BiSbF6 (space group Pm, no. 6) by r²SCAN+rVV10 => volume of the conventional unit cell (Z = 1) 114.2 Å³
CaCu2Cd3 (space group P6/mmm, no. 191) by DFT-r2SCAN => volume of the conventional unit cell (6 atoms) 121.5 Å³, volume per atom 20.25 Å³